DFT results

| Compound | Space group | Method | Remark | Result | experiment |
|---|---|---|---|---|---|
| Cu2NiO2 | C2/c | r2SCAN+U | - | energy above hull 168 meV/atom; density 5.77 g/cm³ | - |
| La2NiCoO6 | P21/c | r2SCAN+U | - | energy above hull 0.0 meV/atom; density 7.11 g/cm³ | - |
| Ba6Si2HBr3 | C2/m | r2SCAN+rVV10 | - | energy above hull 74 meV/atom; cohesive energy 3.71 eV/atom; density 4.14 g/cm³ | - |
| Li2AcAlO4 | I-42m | r2SCAN meta-GGA | - | energy above hull 26 meV/atom; cohesive energy 5.68 eV/atom; density 5.78 g/cm³; formation energy with spin-orbit coupling -2.970 eV/atom | - |
| CuIrS2 | P1 | r2SCAN meta-GGA | - | energy above hull 88 meV/atom; cohesive energy 4.58 eV/atom; density 7.95 g/cm³; formation energy with spin-orbit coupling -0.346 eV/atom | - |
| linnaeite (Co3S4) | - | r2SCAN meta-GGA | - | energy above hull 0.0 meV/atom; cohesive energy 4.25 eV/atom; density 4.81 g/cm³ | density = 4.85 g/cm³ (linnaeite) |
| RbEr(SO4)2 | P-3 | r2SCAN meta-GGA | 4f levels left out | energy above hull 16 meV/atom; density 3.78 g/cm³ | - |
| C5H5AgO4 | P21 | r2SCAN+rVV10 | - | energy above hull 205 meV/atom; cohesive energy 4.86 eV/atom; density 2.68 g/cm³ | - |
| Tl2PbNpF8 | I-4m2 | r2SCAN+U | - | energy above hull 20 meV/atom; density 7.71 g/cm³ | - |
| C7H6K3N3O4PbS3 | P21/m | r2SCAN+rVV10 | - | energy above hull 142 meV/atom; cohesive energy 4.69 eV/atom; density 2.43 g/cm³; formation energy with spin-orbit coupling -0.642 eV/atom | - |
| SrYbAl3O7 | Cmm2 | r2SCAN meta-GGA | - | energy above hull 39 meV/atom; cohesive energy 6.20 eV/atom; density 4.90 g/cm³; formation energy with spin-orbit coupling -3.338 eV/atom | - |
| Na3La9O3(BO3)8 | P-62m | r2SCAN meta-GGA | - | energy above hull 0.0 meV/atom; cohesive energy 6.73 eV/atom; density 5.11 g/cm³ | - |